formula, space group, system, functional, remark, CBM effective mass [mₑ]
BiNa₃Te₆Tm₂, "C2/m, #12", -, r2SCAN+rVV10, -, 0.84
K₃ReS₄, "Cmc2₁, #36", -, r2SCAN+rVV10, -, 1.80
N₂SiZn, "R3m, #160", -, TASK, -, 0.28
Ca₂MgSe₃, "Immm, #71", -, PBEsol+D3(BJ), doubtful, 0.40
Hg₄Se₅Zn, "I4̄, #82", -, HISS+SOC, -, 0.04
C₄H₁₂Cl₄N₂Pt, "Cmce, #64", -, r2SCAN+rVV10, -, 0.89
BrCl₂Ho₂N, "C2/m, #12", -, r2SCAN+rVV10, -, 1.10
Na₃S₆Sm₂Tm, "C2/m, #12", -, r2SCAN, -, 0.56
C₁₃H₁₂N₂O₂, "P1̄, #2", (001)-plane biaxial strain: +1.6%, HSE06+D3, -, 7.81
LiNb₃O₈, "C2/c, #15", -, mTASK, -, 1.45
C₁₀H₁₄N₄O₂, "Cc, #9", -, r2SCAN+rVV10, -, 3.40
Mg₂MnO₆Pu, "R3, #146", -, r2SCAN+U, -, 1.80
Rb2OsI2Br4, Fmmm, -, r2SCAN+rVV10, -, 2.60
GeIrSe, "P2₁, #4", -, r2SCAN, -, 1.70
InAl2N3, Cmc21, -, r2SCAN, -, 0.28
As₂Cs₂Ni, "Cmcm, #63", -, r2SCAN+rVV10, -, 0.76
spinel ZnGa2O4, Fd-3m, +0.8% uniaxial strain along [001], r2SCAN, -, 0.26
Ca₅In₂P₆, "Pbam, #55", -, r2SCAN, -, 0.42
layered perovskite O₄Sr₂Ti, -, (001)-plane biaxial strain: +1%, PBEsol, doubtful, 0.60
LaLuO₈Ta₂, "C2, #5", -, r2SCAN, doubtful, 1.56
thortveitite (O₇Sc₂Si₂), -, -, r2SCAN, -, 2.20
BaS₃, "P2₁2₁2, #18", -, r2SCAN+rVV10, -, 0.46
K2AsHF6, P1, -, r2SCAN, -, 2.30
GeLiRhZr, "F4̄3m, #216", -, LDA, doubtful, 6.27
Cl₆CsTl₂V, "R3̄, #148", -, r2SCAN+U+rVV10, -, 7.70
C₂₀H₁₇NO₈S₂, "P1, #1", -, r2SCAN+rVV10, -, 27.00
Ag₂As₂Cs₃K, "Pm, #6", -, HSE06, -, 0.32
BrCl₄RbV, "C2/m, #12", -, r2SCAN+U+rVV10, -, 28.00
C₁₁H₁₀N₄O₃S₂, "P1̄, #2", -, r2SCAN+rVV10, -, 8.20
C₆H₇ClO₄S, "P2₁2₁2₁, #19", -, r2SCAN+rVV10, -, 5.50
In₂Na₂OSe₃, "C2, #5", -, HISS, -, 0.25
Al₈P₅Sb₃, "Amm2, #38", -, HSE06, doubtful, 0.34